LDA run on hcp Al in P63/mmc finished: lowest zone-center optical phonon frequency (negative if imaginary) = 145.5 1/cm
r2SCAN with HSE06 band edges run on Sr3Ga2P4 in C2/c, Nd on Sr's site, site 4e at 0 0.1 0.25 (remark: further charges may be stable) finished: zero-phonon line for hole capture in charge state 0 = 1.49 eV, lattice reorganization energy λ (h⁺ capture, initial q = 0) = 0.14 eV, photoluminescence peak energy for radiative recombination of a valence-band hole with the defect in charge state 0 = 1.35 eV, emission FWHM at room temperature for hole capture in charge state 0 = 0.20 eV
HSE06 + spin-orbit coupling run on tetragonal magnesium tantalum oxide (MgTa2O6) in P42/mnm, p-type carriers finished: highest power factor normalised by the relaxation time at room temperature = 5.7 ×10¹⁰ W/(m K² s), highest power factor normalised by the relaxation time at 600 K = 15 ×10¹⁰ W/(m K² s), highest power factor normalised by the relaxation time at 900 K = 25 ×10¹⁰ W/(m K² s)
r2SCAN run on orthorhombic scandium platinum germanide (ScPt2Ge) in Cmcm finished: average Bader volume of Sc = 10.3 Å³, average Bader volume of Pt = 21.3 Å³, average Bader volume of Ge = 13.7 Å³
r2SCAN run on monoclinic La-Pt compound La2Pt in C2/m finished: saturation magnetization = 0.061 T, Fermi-level spin polarization = 0.0 %
HSE06 + spin-orbit coupling run on rhombohedral ScMg2SbO6 in R3, electron transport finished: Seebeck coefficient (1e+18 cm⁻³ doping, 600 K) = -493 μV/K, Seebeck coefficient (1e+19 cm⁻³ doping, 600 K) = -298 μV/K, Seebeck coefficient (1e+20 cm⁻³ doping, 600 K) = -127 μV/K, Seebeck coefficient (1e+21 cm⁻³ doping, 600 K) = -79 μV/K
r2SCAN run on orthorhombic lanthanum rhenium boride (La2Re3B7) in Pcca finished: maximum ρλ over the transport axes = 65.8 ×10⁻¹⁶ Ω m²
r2SCAN+rVV10 run on ZnTe1−xSex (x = 0.378) in F-43m, configurationally random alloy finished: formation energy from the elements = -0.63 eV/atom
r2SCAN+D4 run on Al2ZrTe4 in P-3m1 finished: interlayer sliding barrier = 1.48 meV/Å^2, sliding energy barrier (higher value if there are two interlayer gaps) = 1.48 meV/Å^2
r2SCAN+rVV10 run on La6Si2SbTe3 in C2/m finished: nearest-neighbour La–Si distance = 3.04 Å, nearest-neighbour La–Sb distance = 3.19 Å, nearest-neighbour La–Te distance = 3.24 Å
r2SCAN run on cubic CaZrF6 in Fm-3m, +2.4% biaxial strain in the (001) plane finished: strain energy per atom = 10.62 meV per atom, average in-plane stress (tensile positive) = 3.361 GPa
r2SCAN+U run on triclinic thallium cobalt manganese chloride (Tl2CoMnCl6) in P-1 finished: number of 6s electrons per thallium atom in filled states = 2.0, occupied Tl 6s band centre relative to the VBM = -2.72 eV, number of 6p electrons per thallium atom in filled states = 0.7, number of 3d electrons per cobalt atom in filled states = 7.2, occupied Co 3d band centre relative to the VBM = -3.03 eV, number of 3d electrons per manganese atom in filled states = 5.2
r2SCAN+rVV10 run on K8Sb2Se in Immm finished: E_hull = 16 meV per atom, E_coh per atom = 2.16 eV/atom, density = 2.55 g/cm³, DFT+SOC formation energy = -0.737 eV/atom
r2SCAN + spin-orbit coupling run on monoclinic C6H3Li2N3O7 in P21, electron transport finished: Seebeck coefficient (1e+18 cm⁻³ doping, 900 K) = -771 μV/K, Seebeck coefficient (1e+19 cm⁻³ doping, 900 K) = -573 μV/K, Seebeck coefficient (1e+20 cm⁻³ doping, 900 K) = -374 μV/K, Seebeck coefficient (1e+21 cm⁻³ doping, 900 K) = -174 μV/K
r2SCAN+rVV10 with HSE06 band edges run on monoclinic indium selenide (In6Se7) in P21/m, Cl atom occupying a Se lattice site (ClSe), crystallographic site 2e at (0.83, 0.25, 0.97), synthesis conditions most favoring the defect (remark: further charges may be stable) finished: formation energy (charge +1, Fermi level at VBM) = 0.03 eV, formation energy (charge 0, Fermi level at VBM) = 0.34 eV
r2SCAN run on trigonal Ba-Ca-Au-In compound BaCaAu2In2 in P-3m1 finished: DOS at EF = 0.79 per eV per atom
r2SCAN+rVV10 run on orthorhombic Y4GeTe3 in Cmmm finished: nearest-neighbour Y–Ge distance = 2.85 Å, nearest-neighbour Y–Te distance = 3.05 Å
r2SCAN+rVV10 run on melt-quenched amorphous silicon boron oxynitride (B/(Si+B) = 0.13, N/(N+O) = 0.31) (remark: a learned potential made the glass; the cells have voids) finished: specific heat capacity in the harmonic approximation at 500 K = 0.991 J g⁻¹ K⁻¹, specific heat capacity in the harmonic approximation at 600 K = 1.06 J g⁻¹ K⁻¹
r2SCAN run on orthorhombic nickel aluminum boride (Ni6AlB2) in Immm finished: average net Bader charge per Ni atom = -0.25 e, average net Bader charge per Al atom = 2.06 e, average net Bader charge per B atom = -0.29 e
r2SCAN+rVV10 run on cubic SrZrO3(110) deposited on tetragonal CuInSe2(101), fit 2 finished: ideal work of separation (W_sep) = 0.794 J/m², minimum atom–atom distance between film and substrate = 2.14 Å, dipole-induced potential shift at the interface = -1.58 eV
r2SCAN run on monoclinic zirconium titanium platinum silicide (ZrTi2PtSi4) in Pm finished: D(E) averaged from about 0.2 eV below to about 0.2 eV above EF = 0.457 states/eV per atom
HSE06+D3 run on Sc2SnSb2S8 in C2/m finished: calculated minimum direct band gap = 1.39 eV, calculated Eg^SOC = 1.36 eV, density = 3.74 g/cm³, energy relative to the most stable decomposition products = 67 meV per atom
HISS run on rhombohedral Mg2Cd3SSe4 in R3m finished: calculated VBM–CBM gap = 2.40 eV
LDA run on zinc-blende InAs in F-43m finished: formation energy from the elements = -0.20 eV/atom; vs measured: formation enthalpy -57.7 kJ/mol (zincblende, 300 K)